DFT results

| compound | symmetry | method | electron mass (along a) [m_e] | electron mass (along c) [m_e] | electron mass (along b) [m_e] |
|---|---|---|---|---|---|
| RbLiHfSe3 | Cmcm | r²SCAN+rVV10 | 0.32 | 0.43 | 18 |